First-principles data

| compound | symmetry | case | theory | result |
|---|---|---|---|---|
| Cd1 Cu1 Pr1 | P-62m, No. 189 | (10-10) facet, top layer Pr, then Cu | r2SCAN meta-GGA | outer atoms move out from slab middle (Pr) -0.17 Å |
| CaNi2Si | P63/mmc | (10-10) surface, ending in half a plane of Si over CaNi2 | r2SCAN meta-GGA | outer atoms move out from slab middle (Si) -0.26 Å |
| antifluorite Rb2O | Fm-3m | (110) surface, ending in half a plane of Rb2O over Rb2O | r2SCAN+rVV10 | outer atoms move out from slab middle (Rb) -0.04 Å; outer atoms move out from slab middle (O) -0.39 Å |
| Ba3InSe4Cl | I4/mcm | (112) surface, ending in half a plane of In2Cl2 over Se | r2SCAN+rVV10 | outer atoms move out from slab middle (Cl) -0.35 Å; outer atoms move out from slab middle (In) -0.74 Å |
| Cs(NH3)OH | P21/c | (011) surface, ending in H over 2 H (out of 3 H), H (out of 3 H) and NO | r2SCAN+rVV10 | outer atoms move out from slab middle (H) 0.02 Å |
| SrB6 | Pm-3m | (110) surface, ending in half a plane of SrB2 over 2 B | r2SCAN meta-GGA | outer atoms move out from slab middle (Sr) -0.22 Å; outer atoms move out from slab middle (B) -0.26 Å |
| Mn1 Ni1 Se2 | P-3m1, No. 164 | (10-10) facet, top layer Se, then NiMn | r2SCAN meta-GGA | outer atoms move out from slab middle (Se) -0.02 Å |
| YCoGa | Pnma | (001) surface, ending in Y over Ga | r2SCAN meta-GGA | outer atoms move out from slab middle (Y) -0.28 Å |
| In6 S7 | P2_1/m, No. 11 | (1 0 -2) facet, top layer In, then 2 S | r2SCAN meta-GGA | outer atoms move out from slab middle (In) -0.38 Å |
| La3FeGaS7 | P63 | (10-10) surface, ending in half a plane of Fe over 2 S | r2SCAN meta-GGA | outer atoms move out from slab middle (Fe) -0.70 Å |
| Ruddlesden–Popper Sr2FeO3F | - | (1 0 1) facet, top layer a half layer of Fe2O2, then OF | r2SCAN+U | outer atoms move out from slab middle (Fe) -0.12 Å; outer atoms move out from slab middle (O) 0.10 Å |
| Bi2 O6 Se1 | Ccce, No. 68 | (1 1 1) facet, top layer O, then 2 Bi | r2SCAN meta-GGA | outer atoms move out from slab middle (O) 0.43 Å |
| Mo3 Te4 | R-3, No. 148 | (11-20) facet, top layer Te, then Te | r2SCAN meta-GGA | outer atoms move out from slab middle (Te) -0.08 Å |
| Sr2HfGeO6 | P4/mmm | (110) surface, ending in half a plane of O over Sr2HfGeO2 | r2SCAN meta-GGA | outer atoms move out from slab middle (O) -0.34 Å |
| mu-Nb6Co7 | - | (01-12) facet, top layer Nb2Co2, then Co | r2SCAN meta-GGA | outer atoms move out from slab middle (Co) -0.04 Å |
| Zr2CO | C2/c | (110) surface, ending in ZrO over O | r2SCAN meta-GGA | outer atoms move out from slab middle (Zr) -0.16 Å; outer atoms move out from slab middle (O) -0.28 Å |